HP2-SiS2 [P21/c] by r2SCAN => u_rms(Si) along a at 298 K 0.106 Å, u_rms(Si) along b at 298 K 0.108 Å, root-mean-square displacement of silicon along the c axis at 298 K 0.110 Å, u_rms(S) along a at 298 K 0.116 Å, u_rms(S) along b at 298 K 0.120 Å, root-mean-square displacement of sulfur along the c axis at 298 K 0.129 Å
BaGaPdPt [R3m] by r2SCAN => heat of formation -0.80 eV/atom
amorphous W57Mo12B31 alloy by r2SCAN (remark: a learned potential made the glass) => Kubo–Greenwood electrical resistivity at 300 K 157 micro-ohm cm
Au4Fe(001) surface [I4/mmm], slab thickness = 9.9 Å by PBEsol => work function 5.18 eV